r2SCAN+rVV10 run on CsAlSbI₇ (Cm) finished: unit-cell volume (Z = 2) = 867.2 Å³
GGA-PBEsol run on Bi₁₁CrF₃₆ (C2) finished: unit-cell volume (Z = 2) = 1240 Å³, volume per atom = 12.92 Å³
OFR2 run on rock-salt GaN finished: unit-cell volume = 75.28 Å³, number of atoms in the cell = 8
r²SCAN run on MgZrFe₄ (F4̄3m) finished: unit-cell volume (24 atoms) = 346.8 Å³, volume per atom = 14.45 Å³
r²SCAN run on Li3CaMnN3 (R-3) finished: unit-cell volume (hexagonal axes, Z = 6) = 517.4 Å³
r2SCAN+U run on stoiberite (Cu₅V₂O₁₀) finished: unit-cell volume = 788.8 Å³, number of atoms in the cell = 68, volume per atom = 11.60 Å³
MACE-MPA-0 (machine-learned potential) run on Cu3Rh (R-3m) finished: unit-cell volume (hexagonal axes) = 153.7 Å³, number of formula units Z = 3
r2SCAN+rVV10 run on PdAs₂S₄ (P2₁/c) finished: unit-cell volume = 306.2 Å³, number of atoms in the cell = 14
CHGNet 0.3.0 (machine-learned potential) run on bcc As finished: unit-cell volume (2 atoms) = 38.46 Å³, volume per atom = 19.23 Å³
GGA-PBEsol run on SrGaSnH (P3m1) finished: unit-cell volume (Z = 1) = 85.00 Å³
r2SCAN+rVV10 run on CdO (P6₃/mmc) finished: unit-cell volume (4 atoms) = 60.60 Å³
MACE-MPA-0 (machine-learned potential) run on CaGeSn₂O₆ (P4/mmm) finished: unit-cell volume = 133.6 Å³, number of atoms in the cell = 10
r²SCAN run on ordered Cd₀.₅Mg₀.₅Se₀.₂₅Te₀.₇₅ (P3m1) finished: unit-cell volume = 261.3 Å³, number of atoms in the cell = 8, volume per atom = 32.66 Å³
HSE run on MgCN₂ (C2/m) finished: unit-cell volume = 87.06 Å³, number of formula units Z = 2, volume per atom = 10.88 Å³
r2SCAN+rVV10 run on Mg₄In₁₅Bi (P4/mmm) finished: unit-cell volume = 492.2 Å³, number of atoms in the cell = 20, volume per atom = 24.61 Å³
r²SCAN run on Fe₃GaN₄ (I4̄2m) finished: unit-cell volume = 179.4 Å³, number of formula units Z = 2
r2SCAN+rVV10 run on ordered CdSe₀.₂₅S₀.₇₅ (Pmn2₁) finished: unit-cell volume = 413.4 Å³, number of atoms in the cell = 16
r²SCAN run on IrTe2 (C2/m) finished: unit-cell volume = 436.7 Å³, number of formula units Z = 6
GGA-PBEsol run on CaSO₄ (I4₁/a) finished: unit-cell volume (Z = 4) = 270.9 Å³, volume per atom = 11.29 Å³
r2SCAN+D4 run on GeSe (Cmcm) finished: unit-cell volume = 212.4 Å³, number of atoms in the cell = 8
GGA-PBEsol run on CoSi (Fm-3m) finished: unit-cell volume (Z = 4) = 98.80 Å³
r²SCAN run on Ba₄CePd₃O₁₂ (C2/m) finished: unit-cell volume = 596.8 Å³, number of formula units Z = 2
GGA-PBE run on GdInO₃ (C2/m) finished: unit-cell volume (Z = 4) = 299.1 Å³
GGA-PBEsol run on alpha-V₂O₅ (Pmmn) finished: unit-cell volume (14 atoms) = 176.9 Å³, volume per atom = 12.64 Å³
GGA-PBE run on V₂Cu₂Al₃Ge₅ (Cmcm) finished: unit-cell volume (48 atoms) = 773.8 Å³
SevenNet-l3i5 (machine-learned potential) run on HfZr₂Au (P4/mmm) finished: unit-cell volume (4 atoms) = 86.11 Å³, volume per atom = 21.53 Å³
SevenNet-0 (machine-learned potential) run on VCrB₂ (C2/m) finished: unit-cell volume (16 atoms) = 139.9 Å³, volume per atom = 8.745 Å³
GGA-PBEsol run on Cu₃NiZn₄ (I4/mmm) finished: unit-cell volume = 194.3 Å³, number of formula units Z = 2
MACE-MPA-0 (machine-learned potential) run on FeCoPd₂P₂ (P4̄m2) finished: unit-cell volume (6 atoms) = 75.80 Å³, volume per atom = 12.63 Å³
r²SCAN run on Mn₅Ge₄O₁₈ (C2/m) finished: unit-cell volume = 507.1 Å³, number of atoms in the cell = 54
r²SCAN run on La₃AlCrTe₇ (P6₃) finished: unit-cell volume = 770.4 Å³, number of formula units Z = 2, volume per atom = 32.10 Å³
SCAN+rVV10 run on WMoSe₄ (Cmm2) finished: unit-cell volume = 251.8 Å³, number of formula units Z = 2, volume per atom = 20.98 Å³